| formula | space group | case | functional | remark | result |
|---|---|---|---|---|---|
| Y₆MgSn₂S₁₄ (yttrium magnesium tin sulfide) | P3, no. 143 | 119Sn Mössbauer spectrum | r2SCAN | - | mean isomer shift δ with respect to CaSnO₃ or SnO₂ 1.36 mm/s |
| ScSe2 | C2/m | temperature: 300 | r2SCAN | - | lattice contribution to the thermal conductivity at 300 K, maximized over direction (Boltzmann equation, r2SCAN functional) 7.64 W m⁻¹ K⁻¹; direction-averaged phonon thermal conductivity of the isotopically pure crystal at 300 K from the Boltzmann transport equation with r2SCAN 5.87 W m⁻¹ K⁻¹; proportion of heat-carrying phonon scattering due to four-phonon interactions in an r2SCAN BTE calculation at 300 K 7.7 %; MFP below which phonons contribute 50% of κ_lat at 300 K (r²SCAN, BTE) 31.0 nm; lattice thermal conductivity κa at 300 K from r2SCAN BTE calculations 2.81 W m⁻¹ K⁻¹; κph(300 K) parallel to b from the Peierls–Boltzmann equation at the r²SCAN level 7.64 W m⁻¹ K⁻¹ |
| Ti₃Sn₇O₂₀ (titanium tin oxide) | Cmmm, no. 65 | - | r2SCAN | - | electron effective mass along the c axis 1.7 mₑ; me* along a 2.0 mₑ; electron effective mass along the b axis 2.6 mₑ |
| CoIn₂IO₈ | Cmmm, no. 65 | - | r2SCAN | - | E_above_hull 44 meV/atom; cohesive energy (E_coh) 3.89 eV atom⁻¹; density 6.31 g/cm^3; spin-orbit-corrected formation energy per atom -1.092 eV atom⁻¹ |
| Zr₃O₃N₂ | Cmc2₁, no. 36 | - | r2SCAN | - | average Bader volume per Zr atom 11.0 Å3; average Bader volume per O atom 15.3 Å3; average Bader volume per N atom 17.9 Å3 |
| BaMgPt₂O₆ (barium magnesium platinum oxide) | Cmcm, no. 63 | - | HSE06 | - | κL along a at 300 K (HSE06, BTE) 18.48 W m⁻¹ K⁻¹; bb component of the lattice thermal conductivity tensor at 300 K (BTE with HSE06 force constants) 18.48 W m⁻¹ K⁻¹; BTE-predicted c-direction phonon thermal conductivity κph at 300 K in HSE06 4.18 W m⁻¹ K⁻¹; MFP below which phonons contribute 50% of κ_lat at 300 K (HSE06, BTE) 49.3 nm; isotropic average of κl at 300 K in the absence of isotopic disorder (HSE06 Boltzmann transport calculation) 13.96 W m⁻¹ K⁻¹; τ_4ph⁻¹/τ_tot⁻¹ for heat-carrying phonons at T = 300 K (HSE06, Boltzmann equation) 6.7 % |
| C₇H₇ClCuNO₂ | P2₁/c, no. 14 | - | r²SCAN+SOC | - | valence-band spin splitting Δv 0.00 meV; spin-splitting parameter α of the valence band 0.00 eV Å; conduction-electron spin splitting 0.00 meV; spin-splitting parameter α of the conduction band 0.00 eV Å |
| Y4C2Te | R-3m | - | r²SCAN+rVV10 | - | 4d-projected electron count per Y site in the occupied bands 1.9; 2p-projected electron count per C site in the occupied bands 3.4; DOS-weighted average of E − EF over occupied C 2p states -1.95 eV; 5s-projected electron count per Te site in the occupied bands 1.6; DOS-weighted average of E − EF over occupied Te 5s states -11.75 eV; 5p-projected electron count per Te site in the occupied bands 4.5 |
| SrPtAl₂ intermetallic | Cmcm, no. 63 | (001) slab, top layer Al, then SrPt | r2SCAN | - | surface relaxation Δz of the outer Al atoms (relative to the slab center, outward positive) -0.21 Å |
| anatase TiO₂ | - | interstitial O | HSE06 | further charges may be stable | (3+/2+) thermodynamic transition level above the valence band edge 1.05 eV; (3+/2+) thermodynamic transition level below the conduction band edge 2.62 eV; (2+/0) thermodynamic transition level above the valence band edge 1.31 eV; (2+/0) thermodynamic transition level below the conduction band edge 2.35 eV; (0/2−) thermodynamic transition level above the valence band edge 2.93 eV; (0/2−) thermodynamic transition level below the conduction band edge 0.74 eV |
| FeRh₃Ga₂ intermetallic | P4/mmm, no. 123 | - | r2SCAN | - | bare Drude plasma energy 4.29 eV; lowest of the three principal unscreened plasma energies 3.75 eV; lowest plasmon energy 19.24 eV; solar absorptance at zero transmittance 47 %; visible light transmission (VLT) through a 10 nm film 19 %; spectral width of the indefinite-permittivity range 0.00 eV |
| C₈H₇BrO | Cc, no. 9 | - | r²SCAN+rVV10 | - | C11 37.0 GPa; C12 3.2 GPa; C13 9.6 GPa; C22 17.2 GPa; C23 8.5 GPa; C33 17.6 GPa |
| CuBS₂ | I4̄2d, no. 122 | Si-for-B substitution, at the chemical potential limit most favorable to the defect | r²SCAN with HSE06 band edges | - | formation energy at the VBM for charge state +1 0.18 eV; formation energy at the VBM for charge state 0 2.75 eV; formation energy at the VBM for charge state -1 5.05 eV |
| W₂Fe₃P (tungsten iron phosphide) | P6₃/mmc, no. 194 | (101̄0) slab, 4.1-Å-thick slab | r2SCAN | - | workfunction 4.83 eV |
| WMoRh₂ intermetallic | I4/mmm, no. 139 | - | r2SCAN | - | modulus of rigidity 161 GPa; elastic modulus 411 GPa; Poisson coefficient 0.27; density 13.9 g/cm^3; incompressibility K 304 GPa; universal anisotropy index (5G_V/GR + KV/KR − 6) 1.0 |
| scheelite-type BaWO4 | I41/a | - | HSE06 | - | calculated smallest valence-to-conduction band separation at the same k-point 6.36 eV |